triclinic AuSc3O6 (P-1, #2) by HSE06 -> theoretical bandgap energy 3.49 eV
rhombohedral Ca4Ag3 (R-3m, #166) by r²SCAN -> Re(ε) at 633 nm -8.9, imaginary relative permittivity (2nk) at 633 nm 5.0
YSc(BO3)2 (R-3), at 600 K by r²SCAN -> lattice thermal conductivity along the a axis within a single 100 nm grain 4.0 W/(m·K), intragranular κ_lat along the b axis (grain size 100 nm) 4.0 W/(m·K), c-axis lattice thermal conductivity of a single 100 nm grain 2.8 W/(m·K)
monoclinic Y4TiO4Se4 (C2/m, #12), Se vacancy defect, site 4i at 0.12 0 0.63 by DD-RSH-CAM (remark: further charges may be stable; By its imaginary polar vibration the perfect crystal would distort at 0 K, and these numbers are for the undistorted form) -> (2+/+) charge transition level above the VBM 1.23 eV
TaZn (P4/mmm) by r²SCAN -> DOS(EF) 0.60 per eV per atom
orthorhombic perovskite praseodymium indate, Fe dopant on an In site by r2SCAN with HSE06 band edges (remark: 4f levels left out) -> (2+/+) charge transition level above the VBM 1.10 eV, (2+/+) charge transition level below the CBM 3.10 eV, (+/0) charge transition level above the VBM 1.39 eV, (+/0) charge transition level below the CBM 2.82 eV, (0/-) charge transition level above the VBM 3.41 eV
rhombohedral Mg5In (R32, #155) by LDA (VWN) -> DOS within ~0.2 eV of EF 0.434 states/eV per atom
Ca2NiRh3Ge4 (P-4m2) by r²SCAN -> absolute value of eQV_zz/h at the nickel nucleus 4.09 MHz, highest-frequency Ni NQR line 2.05 MHz